Computed values

- C2H6N8O3Pb [P21/c]: r²SCAN+rVV10 energy above the convex hull 206 meV per atom, E_coh 4.32 eV/atom, mass density 3.19 g cm⁻³, ΔE_f with SOC -0.329 eV/atom
- tetragonal intermetallic Fe₄Ni₅ [I4/mmm, #139]: DFT-PBEsol current-weighted MFP at room temperature 56 nm, spin polarisation of the current towards the majority spin 98 %
- YCl3 [C2/m]: r²SCAN+rVV10 ΔH_f -2.7 eV/atom [measured: formation enthalpy = -232.7 kcal/mol, or -2.523 eV/atom (CrCl3 type, 298 K)]
- LuSi on AlGaAs2(110): r²SCAN with HSE06 band edges (remark: this method failed its lab check) Schottky barrier to the conduction band 0.83 eV, Schottky barrier to the valence band 0.91 eV
- Ba3Pt2Zn2As4 [P-3m1], neutral Ba vacancy, Ba-rich: DFT (r2SCAN) E_f 4.3 eV
- pyrite-type iridium oxide: DFT (r2SCAN) (remark: may be too low, without LO-TO splitting) max. phonon frequency 688 cm-1
- monoclinic sodium copper iron oxide (Na₃Cu₂FeO₆) [C2/m, #12]: r²SCAN+U with the gap of HSE06, with independent particles 248 nm k value of the film 0.90, n_film(248 nm) 1.34
- amorphous Ge₃₁Te₁₆Se₅₃ (at.%): r²SCAN+rVV10 (remark: a learned potential made the glass) isochoric specific heat capacity from harmonic phonons at 500 K 0.288 J g⁻¹ K⁻¹, isochoric specific heat capacity from harmonic phonons at 600 K 0.290 J g⁻¹ K⁻¹